Simulation summary

MgGeP2 (Pna21) was studied in HSE06, where its unit cell volume (16 atoms) equals 353.9 Å³.
Within PBEsol, C3Ta2Ti2 (P-1, no. 2) is found to have a unit cell volume of 82.73 Å³ and a number of atoms in the cell of 7.
Within r2SCAN, AlCo2Nb (P4/mmm, no. 123) is found to have a unit cell volume of 50.31 Å³ and a number of formula units Z of 1.
Within PBE, O6Sc2TiY (R32, no. 155) is found to have a unit cell volume (hexagonal axes) of 374.4 Å³, a number of atoms in the cell of 30 and a volume per atom of 12.48 Å³.
Pd8AlSi2 (C2/m) was studied in r2SCAN, where its unit cell volume (22 atoms) equals 319.4 Å³ and its volume per atom equals 14.52 Å³.
Ge3PbS4 (Pm, no. 6) was studied in r2SCAN+rVV10, where its unit cell volume equals 176.7 Å³ and its number of atoms in the cell equals 8.
Within r2SCAN+U, FeMo2O8Rb (P-3m1, no. 164) is found to have a unit cell volume (12 atoms) of 210.8 Å³ and a volume per atom of 17.57 Å³.
Within LDA, BeMg4O25Si10 (Cmme, no. 67) is found to have a unit cell volume (Z = 4) of 2213 Å³ and a volume per atom of 13.83 Å³.
Within SevenNet-l3i5 (machine-learned potential), As10BaGe7P2 (P-1, no. 2) is found to have a unit cell volume (20 atoms) of 499.9 Å³ and a volume per atom of 24.99 Å³.
GeBiS (C2/m) was studied in r2SCAN+rVV10, where its unit cell volume (Z = 4) equals 322.7 Å³.
Within PBEsol, AlNi2YZr (Imm2, no. 44) is found to have a unit cell volume of 169.0 Å³ and a number of formula units Z of 2.
In2MoN6W (R3, no. 146) was studied in PET-OMat-S (machine-learned potential), where its unit cell volume (hexagonal axes) equals 371.7 Å³, its number of formula units Z equals 3 and its volume per atom equals 12.39 Å³.